First-principles data

## Pb2InTaO6 (R3)
r2SCAN results
heat of formation: -2.08 eV/atom

## CaMgSi (F-43m)
r2SCAN+rVV10 results
heat of formation: -0.41 eV/atom

## Li10Sc3TeBr17 (I4/mcm)
r2SCAN results
heat of formation: -1.74 eV/atom

## ordered InP0.75As0.25 (R3m)
PET-OMAD-S (machine-learned potential) results
heat of formation: -0.20 eV/atom

## Sc4Mg3Cu2 (I4/mmm), spin polarization neglected
r2SCAN results
heat of formation: -0.09 eV/atom

## PdTl2Pb (I4/mcm)
r2SCAN+rVV10 results
heat of formation: -0.12 eV/atom

## Ba6PbGe2 (P-62m)
r2SCAN+rVV10 results
heat of formation: -0.64 eV/atom

## Sr3Fe3O8 (Cmmm)
r2SCAN results
heat of formation: -2.34 eV/atom